Calculated properties

ThFe2GeC in P63/mmc; PBEsol+DMFT at 600 K with a fixed double counting, paramagnetic; PM-state E_gap (DMFT) 0.0 eV; DMFT mass enhancement 1.70; Sommerfeld coefficient γ per formula unit from DMFT 18.2 mJ/(mol K²); maximum instantaneous local moment along a single axis (DMFT) 1.96 Bohr magnetons; maximum persistent local moment μ_loc (one Cartesian component, paramagnetic DMFT) 0.70 Bohr magnetons
cubic Nb3Mn3C in Fd-3m, #227, double counting: fixed, bands: pbesol, kelvin: 600; PBEsol+DMFT at 600 K with a fixed double counting, paramagnetic; PM-state E_gap (DMFT) 0.0 eV; DMFT mass enhancement 1.68; Sommerfeld coefficient γ per formula unit from DMFT 44.1 mJ/(mol K²); maximum persistent local moment μ_loc (one Cartesian component, paramagnetic DMFT) 0.83 Bohr magnetons; maximum instantaneous local moment along a single axis (DMFT) 2.20 Bohr magnetons